First-principles data

BaSrCa2Au (P4/mmm) | DFT-r2SCAN | resistivity times mean free path along worst axis: 32.7 ×10⁻¹⁶ Ω m²
SrCu7F12 (Im-3) | DFT-HSE06 | sizes of the largest moments within atomic spheres (Cu): 0.60 μB
Zr5NbRu4 intermetallic (P4/mmm) | DFT-r2SCAN | interband ε2 (0.5 eV): 58 | interband ε2 (0.75 eV): 51 | interband ε2 (1 eV): 36 | interband ε2 (1.25 eV): 32 | interband ε2 (1.5 eV): 26 | interband ε2 (2 eV): 24
niobium aluminum tin carbide Nb4AlSnC2 (P-6m2) | DFT-r2SCAN | plasma frequency: 4.67 eV | rms Fermi velocity: 5.21 ×10⁵ m/s | resistivity times mean free path: 13.3 ×10⁻¹⁶ Ω m² | lowest plasma frequency: 1.99 eV | highest plasma frequency: 5.54 eV | resistivity times mean free path along best axis: 9.68 ×10⁻¹⁶ Ω m²
ErPdSn intermetallic (Pnma) | DFT-r2SCAN | permittivity at 633 nm (ε1): 0.06 | permittivity at 633 nm (ε2): 14
scandium palladium silicide Sc2PdSi3 (Cm) | DFT-r2SCAN | colour CIELAB (L*): 78 | colour CIELAB (a*): -1 | colour CIELAB (b*): 0.00 | colour CIELAB (C*): 1
fcc Al(110) on an orthorhombic GeSe(100) substrate, lattice match 2 | r2SCAN+rVV10 with HSE06 band edges (remark: this method failed a lab check: a barrier's change between two metals on one substrate) | electron barrier: 0.677 eV | hole barrier: 0.654 eV
ZrCu2 intermetallic (I4/mmm) | DFT-r2SCAN | mean Bader charge (Zr): 1.35 e | mean Bader charge (Cu): -0.68 e
Na3As (P63/mmc), electrons | HSE06 with spin–orbit coupling | highest power factor over relaxation time (300 K): 1.2 ×10¹⁰ W/(m K² s) | highest power factor over relaxation time (600 K): 3.2 ×10¹⁰ W/(m K² s) | highest power factor over relaxation time (900 K): 5.9 ×10¹⁰ W/(m K² s)
lanthanum yttrium oxide LaY7O12 (C2/c), N_O defect, 8f site at (0.11, 0.13, 0.76), most favorable growth conditions for the defect | r2SCAN with HSE06 band edges | formation energy with Fermi level in mid gap: 1.56 eV
cubic SrZrO3, positive charge carriers (holes) | HSE06 with spin–orbit coupling | highest power factor over relaxation time (300 K): 33 ×10¹⁰ W/(m K² s) | highest power factor over relaxation time (600 K): 66 ×10¹⁰ W/(m K² s) | highest power factor over relaxation time (900 K): 92 ×10¹⁰ W/(m K² s)
rubidium samarium sulfide RbSmS2 (R-3m), CB electrons | DFT-HSE06 | Seebeck coefficient at 300 K (doping 1e+18 per cm³): -530 μV/K | Seebeck coefficient at 300 K (doping 1e+19 per cm³): -333 μV/K | Seebeck coefficient at 300 K (doping 1e+20 per cm³): -151 μV/K | Seebeck coefficient at 300 K (doping 1e+21 per cm³): -41 μV/K
LaTaO4 (C2/c) | r2SCAN shifted to the HSE06 gap | refractive index at 589 nm (along b): 2.04 | refractive index at 589 nm (at 58° from a): 2.05 | refractive index at 589 nm (at 19° from c): 2.12
Ba8PdAu3 intermetallic (R-3m) | r2SCAN+rVV10 | states at the Fermi level per eV per atom of its element (Ba 5d): 0.84 | states at the Fermi level per eV per atom of its element (Pd 4d): 0.039 | states at the Fermi level per eV per atom of its element (Au 5d): 0.019
calcium rhodium thallium silicide CaRh2TlSi (I4mm), at 5 GPa | optB86b-vdW | density of states within about 0.2 eV of the Fermi level: 0.399 states/eV per atom
platinum indium boride Pt4InB (C2/c) | DFT-r2SCAN | resistivity times mean free path along worst axis: 14.2 ×10⁻¹⁶ Ω m²